Calculated properties

[DFT (r2SCAN)] Ge in place of Si at the interface of C49-TiSi2(010) on Si(001), 0.84×10¹⁴ per cm² (remark: the contact is strongly strained; an idealized interface; this method failed its lab check): ΔE_seg (bulk Si → interface) = -0.15 eV, E_seg (bulk C49-TiSi2 → interface) = -0.50 eV
[hybrid DFT (HSE06)] interfacial La_Ni in NiGe(101)/Ge(111), 1.79 x 10^14 cm^-2 (remark: another sort of site lies lower; a lone dopant may differ; an idealized interface; the same calculation in r2SCAN failed its lab check): interface segregation energy with respect to a bulk-like site in NiGe = -3.41 eV
[DFT (r2SCAN)] interfacial B_Ge or B_Si defect in the Si0.75Ge0.25/Si(001) heterostructure, 0.84 x 10^14 cm^-2 (remark: the alloy is an ordered stand-in): ΔE_seg (bulk Si → interface) = -0.08 eV, interface segregation energy with respect to a bulk-like site in Si0.75Ge0.25 = 0.02 eV
[DFT (r2SCAN)] Si(001)/SiO2 interface with a dimer and interstitial Fe, 0.84 x 10^14 cm^-2 (remark: an idealized interface; this method failed its lab check): ΔE_seg (bulk Si → interface) = 0.12 eV, upward shift of the SiO2 band edges relative to silicon caused by the dopant = -0.07 eV
[DFT (r2SCAN)] Si(111)/Ti5Si3(0001) heterointerface with Bi atoms occupying Si sites, 1.95 x 10^14 cm^-2 (remark: a nearly equal site gives another shift; the contact is strongly strained; the reference site may not be converged; an idealized interface; this method failed its lab check): ΔE_seg (bulk Si → interface) = -1.24 eV, interface segregation energy with respect to a bulk-like site in Ti5Si3 = -1.07 eV, partitioning energy (bulk Ti5Si3 minus bulk Si) = -0.17 eV
[DFT (r2SCAN)] Si(111)/NiSi(100) heterointerface with P atoms occupying Si sites, 0.65 x 10^14 cm^-2 (remark: the contact is strongly strained; the reference site may not be converged; an idealized interface; this method failed its lab check): ΔE_seg (bulk Si → interface) = -0.64 eV, interface segregation energy with respect to a bulk-like site in NiSi = -0.48 eV
[hybrid DFT (HSE06)] interstitial Li at the interface between SiO2 and Si(001), modelled as abrupt, 1.69 x 10^14 cm^-2 (remark: a lone dopant may differ; an idealized interface; this method failed its lab check): ΔE_seg (bulk Si → interface) = -0.88 eV
[DFT (r2SCAN)] interfacial Mg_Ge or Mg_Si defect in the Si0.5Ge0.5/Si(001) heterostructure, 1.69 x 10^14 cm^-2 (remark: the alloy is an ordered stand-in): ΔE_seg (bulk Si → interface) = -0.49 eV, interface segregation energy with respect to a bulk-like site in Si0.5Ge0.5 = 0.06 eV, partitioning energy (bulk Si0.5Ge0.5 minus bulk Si) = -0.55 eV
[DFT (r2SCAN)] substitutional B on the Si site at the CaF2/Si(111) interface, 0.49 x 10^14 cm^-2 (remark: an idealized interface; this method failed its lab check): ΔE_seg (bulk Si → interface) = 0.05 eV
[DFT (r2SCAN)] Sc_Ti substitutional defect at the C54 TiSi2(311)/Si(111) interface, 1.3 x 10^14 cm^-2 (remark: the contact is strongly strained; an idealized interface; this method failed its lab check): segregation energy from bulk C54-TiSi2 = -0.62 eV
[DFT (r2SCAN)] Zn replacing Ga or In at the interface of In0.5Ga0.5As grown on InP(001), 0.72 x 10^14 cm^-2: interface segregation energy with respect to a bulk-like site in InP = -0.16 eV, interface segregation energy with respect to a bulk-like site in In0.5Ga0.5As = 0.04 eV
[hybrid DFT (HSE06)] Bi in place of Ge or Si at the interface of NiSi0.5Ge0.5(010) on Si0.5Ge0.5(001), 1.62×10¹⁴ per cm² (remark: the reference site may not be converged; an idealized interface; the same calculation in r2SCAN failed its lab check): interface segregation energy with respect to a bulk-like site in Si0.5Ge0.5 = -1.03 eV, interface segregation energy with respect to a bulk-like site in NiSi0.5Ge0.5 = -0.96 eV, impurity energy difference (NiSi0.5Ge0.5 bulk minus Si0.5Ge0.5 bulk) = -0.07 eV
[DFT (r2SCAN)] type-B CoSi2(111)/Si(111) interface with Bi substituted for Si, 1.95 x 10^14 cm^-2 (remark: the contact is strongly strained; an idealized interface; this method failed its lab check): ΔE_seg (bulk Si → interface) = -0.94 eV, interface segregation energy with respect to a bulk-like site in CoSi2 = -2.13 eV, partitioning energy (bulk CoSi2 minus bulk Si) = 1.18 eV
[DFT (r2SCAN)] Si(001)/WSi2(110) heterointerface with In atoms occupying Si sites, 1.12 x 10^14 cm^-2 (remark: an idealized interface; this method failed its lab check): ΔE_seg (bulk Si → interface) = -1.18 eV, interface segregation energy with respect to a bulk-like site in WSi2 = -2.21 eV, partitioning energy (bulk WSi2 minus bulk Si) = 1.04 eV, ΔΦBn (doped − undoped) = -0.06 eV
[DFT (r2SCAN)] Sn in place of Ge at the interface of NiGe(010) on Ge(001), 1.55×10¹⁴ per cm² (remark: an idealized interface; this method failed its lab check): ΔE_seg (bulk Ge → interface) = -0.35 eV, interface segregation energy with respect to a bulk-like site in NiGe = -0.38 eV, partitioning energy (bulk NiGe minus bulk Ge) = 0.03 eV
[DFT (r2SCAN)] Ga in place of Si at the interface of NiSi(101) on Si(111), 0.97×10¹⁴ per cm² (remark: an idealized interface; this method failed its lab check): ΔE_seg (bulk Si → interface) = -0.99 eV, interface segregation energy with respect to a bulk-like site in NiSi = -0.43 eV, ΔΦBn (doped − undoped) = 0.06 eV